{"formula": "CsGeB3O7", "sg": "Pna21, No. 33", "xc": "DFT (r2SCAN)", "static dielectric constant κ": 6}
{"formula": "MoO2F2", "sg": "Pmc21", "xc": "r²SCAN and r²SCAN+rVV10", "remark": "has imaginary modes", "static dielectric constant κ": 4}